At the r²SCAN+SOC level, Ti2VAu (P42/mmc) shows a unit cell volume of 124.3 Å³, a number of formula units Z of 2 and a volume per atom of 15.54 Å³. At the r2SCAN level, Si4 Th1 Y2 (Immm) shows a unit cell volume of 296.0 Å³ and a number of atoms in the cell of 14. According to r2SCAN, H1 P1 Sr1 Zn1 (P4/nmm) has a unit cell volume (Z = 2) of 143.0 Å³. At the vdW-DF3-opt2 level, Se3 Te1 Ti1 W1 (P3m1) shows a unit cell volume of 265.7 Å³, a number of atoms in the cell of 12 and a volume per atom of 22.14 Å³. At the r2SCAN level, Al2 Co1 Ni5 (I4/mmm) shows a unit cell volume of 177.0 Å³, a number of formula units Z of 2 and a volume per atom of 11.06 Å³. At the r²SCAN+rVV10 level, Ba1 Li1 Se3 U1 (P2_1/m) shows a unit cell volume (Z = 2) of 343.0 Å³. At the r2SCAN level, Ga3 Rh1 U2 (Cm) shows a unit cell volume (Z = 2) of 237.0 Å³. At the r2SCAN level, CaZrGe2O7 (C2) shows a unit cell volume (22 atoms) of 295.5 Å³. At the SCAN+rVV10 level, Cr1 N1 Ti1 (P4/nmm) shows a unit cell volume of 61.12 Å³, a number of formula units Z of 2 and a volume per atom of 10.19 Å³. At the PET-OMAD-S (machine-learned potential) level, Cu1 W3 (Pm-3n) shows a unit cell volume (Z = 2) of 117.5 Å³ and a volume per atom of 14.68 Å³. At the SCAN level, Al2 Hf1 O6 Pb1 (P4/mmm) shows a unit cell volume of 99.77 Å³, a number of formula units Z of 1 and a volume per atom of 9.977 Å³. According to r2SCAN, O6 Sn2 Ta1 Y1 (Fm-3m) has a unit cell volume of 581.2 Å³, a number of formula units Z of 4 and a volume per atom of 14.53 Å³.